formula; symmetry; case; theory; remark; defect formation energy [eV]
potassium erbium tungstate; #15; neutral W-site vacancy (V_W), W-rich; r²SCAN; -; 13.55
In3GaTe4; Cmmm; neutral In vacancy (site 1 of 2), 32-atom cell, from the pure elements; HSE; doubtful: it includes the strain energy of another functional's geometry; 0.25
In6P3As2Sb; #1; neutral P antisite on the As site (P_As) (site 1 of 2), 36-atom cell, from the pure elements; r2SCAN+D4; -; 0.02
SrAl2Te4; #97; neutral Sr-site vacancy (V_Sr), 28-atom cell, from the pure elements; GGA-PBEsol; -; 5.24
Ag2CuPS4; #82; neutral S-site vacancy (V_S), S-rich; r²SCAN; -; 1.45
1T-TiS2; P-3m1; neutral S vacancy, S-rich; r2SCAN+rVV10; -; 1.82
Ta4WTe10; #8; neutral Te-site vacancy (V_Te) (site 10 of 10), 45-atom cell, from the pure elements; rev-vdW-DF2; doubtful: it includes the strain energy of another functional's geometry; 2.42
Ni3Sn4; R-3m; neutral Ni vacancy (next to 2 Ni and 6 Sn), 28-atom cell, Sn-rich; rev-vdW-DF2; doubtful: it includes the strain energy of another functional's geometry; 0.56